DFT results

We ran r2SCAN + SOC on holes in the valence band of CaGa2 (P63/mmc, hexagonal) (remark: The undoped crystal's own electrons and holes change the coefficient by 10 μV/K or more up to 10²⁰ per cm³ at 300 K, up to 10²⁰ at 600 K and up to 10²¹ at 900 K, and the second set's often at heavier doping and lower temperature too. Those values, of which some even have their sign reversed, hang on the overlap, and on giving electrons and holes the same relaxation time. r2SCAN can close a real gap. HSE06 gives these bands no gap) and found that its (PF/τ)_max (300 K) is 1.4 ×10¹⁰ W/(m K² s), its (PF/τ)_max (600 K) is 4.0 ×10¹⁰ W/(m K² s) and its (PF/τ)_max (900 K) is 6.0 ×10¹⁰ W/(m K² s).

When holes in the valence band of SrC2O4·H2O (P-1, triclinic) is calculated with r2SCAN + SOC (remark: The holes are so heavy that they may hop rather than move in bands, which the calculation assumes), the (PF/τ)_max (300 K) is 12 ×10¹⁰ W/(m K² s), the (PF/τ)_max (600 K) is 14 ×10¹⁰ W/(m K² s) and the (PF/τ)_max (900 K) is 14 ×10¹⁰ W/(m K² s).

We ran HSE06 + SOC on conduction electrons in S3Sb4Se3 (P21/m, monoclinic) and found that its (PF/τ)_max (300 K) is 7.4 ×10¹⁰ W/(m K² s), its (PF/τ)_max (600 K) is 15 ×10¹⁰ W/(m K² s) and its (PF/τ)_max (900 K) is 24 ×10¹⁰ W/(m K² s).

When holes in the valence band of CaSe3Sn2 (Immm, orthorhombic) is calculated with HSE06 + SOC, the max. power factor/τ (Seebeck magnitude ≥ 100 μV/K, T = 300 K) is 4.0 ×10¹⁰ W/(m K² s) and the max. power factor/τ (Seebeck magnitude ≥ 100 μV/K, T = 600 K) is 16 ×10¹⁰ W/(m K² s).

We ran HSE06 + SOC on conduction electrons in Au4P10Sn (R3m, rhombohedral) and found that its (PF/τ)_max (300 K) is 4.0 ×10¹⁰ W/(m K² s), its (PF/τ)_max (600 K) is 13 ×10¹⁰ W/(m K² s) and its (PF/τ)_max (900 K) is 24 ×10¹⁰ W/(m K² s).

We ran r2SCAN + SOC on holes in Ca6Ge2NF (Fm-3m) (remark: The undoped crystal's own electrons and holes change the coefficient by 10 μV/K or more up to 10¹⁸ per cm³ at 600 K and up to 10¹⁹ at 900 K, and the second set's often at heavier doping and lower temperature too. Those values hang on the gap, and on giving electrons and holes the same relaxation time. r2SCAN usually makes a gap too narrow. HSE06 gives these bands a gap of 0.66 eV) and found that its max. power factor/τ (Seebeck magnitude ≥ 100 μV/K, T = 300 K) is 5.8 ×10¹⁰ W/(m K² s) and its max. power factor/τ (Seebeck magnitude ≥ 100 μV/K, T = 600 K) is 22 ×10¹⁰ W/(m K² s).

We ran HSE06 + SOC on conduction electrons in CoPSb (P21/c, monoclinic) and found that its max. power factor/τ (Seebeck magnitude ≥ 100 μV/K, T = 300 K) is 8.1 ×10¹⁰ W/(m K² s).

We ran r2SCAN + SOC on electrons in FePS (P21/c) (remark: The undoped crystal's own electrons and holes change the coefficient by 10 μV/K or more up to 10¹⁸ per cm³ at 600 K and up to 10²⁰ at 900 K, and the second set's often at heavier doping and lower temperature too. Those values hang on the gap, and on giving electrons and holes the same relaxation time. r2SCAN usually makes a gap too narrow) and found that its (PF/τ)_max (300 K) is 6.3 ×10¹⁰ W/(m K² s), its (PF/τ)_max (600 K) is 18 ×10¹⁰ W/(m K² s) and its (PF/τ)_max (900 K) is 31 ×10¹⁰ W/(m K² s).

We ran r2SCAN + SOC on holes in SrLaAl3O7 (Cmm2) (remark: The holes are so heavy that they may hop rather than move in bands, which the calculation assumes) and found that its (PF/τ)_max (300 K) is 8.4 ×10¹⁰ W/(m K² s), its (PF/τ)_max (600 K) is 10 ×10¹⁰ W/(m K² s) and its (PF/τ)_max (900 K) is 10 ×10¹⁰ W/(m K² s).

When holes in the valence band of Al2SeTe3Zn (P1, triclinic) is calculated with HSE06 + SOC, the max. power factor/τ (Seebeck magnitude ≥ 100 μV/K, T = 300 K) is 6.4 ×10¹⁰ W/(m K² s).

When conduction electrons in cubic GaLaO3 is calculated with HSE06 + SOC, the (PF/τ)_max (300 K) is 5.7 ×10¹⁰ W/(m K² s), the (PF/τ)_max (600 K) is 17 ×10¹⁰ W/(m K² s) and the (PF/τ)_max (900 K) is 28 ×10¹⁰ W/(m K² s).

When holes in the valence band of OsPS (P21/c, monoclinic) is calculated with r2SCAN + SOC (remark: The undoped crystal's own electrons and holes change the coefficient by 10 μV/K or more up to 10¹⁹ per cm³ at 900 K, and the second set's often at heavier doping and lower temperature too. Those values hang on the gap, and on giving electrons and holes the same relaxation time. r2SCAN usually makes a gap too narrow. HSE06 gives these bands a gap of 1.56 eV), the (PF/τ)_max (300 K) is 34 ×10¹⁰ W/(m K² s), the (PF/τ)_max (600 K) is 56 ×10¹⁰ W/(m K² s) and the (PF/τ)_max (900 K) is 64 ×10¹⁰ W/(m K² s).

We ran r2SCAN + SOC on conduction electrons in Hg2Cr2O8·H2O (C2/c, monoclinic) and found that its (PF/τ)_max (300 K) is 14 ×10¹⁰ W/(m K² s), its (PF/τ)_max (600 K) is 16 ×10¹⁰ W/(m K² s) and its (PF/τ)_max (900 K) is 16 ×10¹⁰ W/(m K² s).

We ran r2SCAN + SOC on holes in the valence band of S4Sn3 (C2/m, monoclinic) (remark: The undoped crystal's own electrons and holes change the coefficient by 10 μV/K or more up to 10¹⁸ per cm³ at 600 K and up to 10¹⁹ at 900 K, and the second set's often at heavier doping and lower temperature too. Those values, of which some even have their sign reversed, hang on the gap, and on giving electrons and holes the same relaxation time. r2SCAN usually makes a gap too narrow. HSE06 gives these bands a gap of 0.73 eV) and found that its (PF/τ)_max (300 K) is 8.3 ×10¹⁰ W/(m K² s), its (PF/τ)_max (600 K) is 23 ×10¹⁰ W/(m K² s) and its (PF/τ)_max (900 K) is 40 ×10¹⁰ W/(m K² s).

When conduction electrons in AsNbO5 (P4/n, tetragonal) is calculated with HSE06 + SOC, the (PF/τ)_max (300 K) is 6.7 ×10¹⁰ W/(m K² s), the (PF/τ)_max (600 K) is 17 ×10¹⁰ W/(m K² s) and the (PF/τ)_max (900 K) is 22 ×10¹⁰ W/(m K² s).

We ran r2SCAN + SOC on conduction electrons in AgBaP (P63/mmc, hexagonal) (remark: The undoped crystal's own electrons and holes change the coefficient by 10 μV/K or more up to 10¹⁹ per cm³ at 600 K and up to 10²⁰ at 900 K, and the second set's often at heavier doping and lower temperature too. Those values, of which some even have their sign reversed, hang on the gap, and on giving electrons and holes the same relaxation time. r2SCAN usually makes a gap too narrow. HSE06 gives these bands a gap of 0.74 eV) and found that its max. power factor/τ (Seebeck magnitude ≥ 100 μV/K, T = 300 K) is 11 ×10¹⁰ W/(m K² s).